Calculated properties

- Pd3Zn (space group Pm-3m): DFT-LDA volume of the unit cell 55.40 Å³, number of formula units Z 1
- A15 Fe: DFT-LDA volume of the unit cell 83.69 Å³, number of atoms in the cell 8
- In2NSb (space group Pmc21): r²SCAN-L volume of the unit cell 192.6 Å³, number of atoms in the cell 8, volume per atom 24.08 Å³
- Ca2LaNbO6 (space group C2/m): r²SCAN volume of the unit cell 286.2 Å³, number of atoms in the cell 20, volume per atom 14.31 Å³
- In2Ga2STe2Se (space group Pm): r²SCAN+D3(BJ) volume of the unit cell (8 atoms) 235.2 Å³
- Zr2Ge (space group P4/nmm): r²SCAN+SOC volume of the unit cell (Z = 2) 121.0 Å³
- Zn2OS (space group I-42d): r²SCAN+rVV10 volume of the unit cell (16 atoms) 241.0 Å³, volume per atom 15.06 Å³
- Mg2TiAl (space group P4/mmm): WC volume of the unit cell 72.40 Å³, number of atoms in the cell 4
- In2TeS (space group R-3m): DFT-LDA volume of the unit cell (hexagonal axes) 300.8 Å³, number of atoms in the cell 12
- InGaAl2N4 (space group Aem2): GGA-PBEsol volume of the unit cell 377.6 Å³, number of atoms in the cell 32
- orthorhombic Cd2SnO4: HSE volume of the unit cell 177.3 Å³, number of atoms in the cell 14
- Fe3MnSi4 (space group R3): r²SCAN volume of the unit cell (hexagonal axes) 266.8 Å³, number of formula units Z 3
- Nb3N2 (space group Immm): rev-vdW-DF2 volume of the unit cell 123.4 Å³, number of formula units Z 2, volume per atom 12.34 Å³
- alpha-cristobalite SiO2 (space group P4_12_12): r²SCAN volume of the unit cell (12 atoms) 171.8 Å³
- Li2CaOTe (space group P4/mmm): r²SCAN+D4 volume of the unit cell (5 atoms) 86.36 Å³, volume per atom 17.27 Å³
- CoZn2Al6 (space group P-62m): SCAN volume of the unit cell 131.5 Å³, number of formula units Z 1
- ordered Hg0.5Zn0.5Te (space group R3m): GGA-PBEsol volume of the unit cell (hexagonal axes, 24 atoms) 747.7 Å³
- ScY2AlO6 (space group C2/m): GGA-PBEsol volume of the unit cell (20 atoms) 223.3 Å³
- Cr2V4Se9 (space group C2/c): r²SCAN volume of the unit cell (Z = 4) 1205 Å³, volume per atom 20.08 Å³
- MoSi2-type OsAl2: BEEF-vdW volume of the unit cell 84.48 Å³, number of formula units Z 2
- Sr2CaPd3Si6 (space group C2/m): HSE volume of the unit cell 486.6 Å³, number of formula units Z 2
- K2UPu2Se6 (space group C2/m): r²SCAN+rVV10 volume of the unit cell (Z = 2) 709.1 Å³
- Sc3Cu (space group Pnma): r²SCAN volume of the unit cell 334.7 Å³, number of atoms in the cell 16
- Pd4AuCuSn2 (space group Amm2): DFT-LDA volume of the unit cell (16 atoms) 247.5 Å³
- Pb2TiO4 (space group I4/mmm): r²SCAN volume of the unit cell 196.8 Å³, number of atoms in the cell 14, volume per atom 14.06 Å³
- NaMn2FeO4 (space group I-42m): r²SCAN volume of the unit cell 205.9 Å³, number of formula units Z 2
- BeZnS2 (space group P-6m2): GGA-PBEsol volume of the unit cell 69.81 Å³, number of formula units Z 1
- Ca2Al2SiGeO8F2 (space group C2): HSE volume of the unit cell 356.6 Å³, number of atoms in the cell 32
- scheelite-type ZrGeO4: GGA-PBEsol volume of the unit cell (24 atoms) 249.8 Å³
- Hf4InPb2N2 (space group P63/mmc): r²SCAN volume of the unit cell (Z = 2) 349.4 Å³, volume per atom 19.41 Å³
- Sc3Ga2Al3N8 (space group Pm): SCAN volume of the unit cell 192.1 Å³, number of formula units Z 1
- Mo2CrTiN4 (space group P-3m1): GGA-PBEsol volume of the unit cell (8 atoms) 74.20 Å³